r²SCAN run on Li₂PtH₆ (space group Fm3̄m, No. 225) finished: average energy required to remove all H₂ = 0.71 eV per molecule, relative mass loss Δm/m0 on full H₂ removal = 2.81 %